## BiI2Br in C2/m
DFT-HSE06 results
calculated lowest direct bandgap: 2.48 eV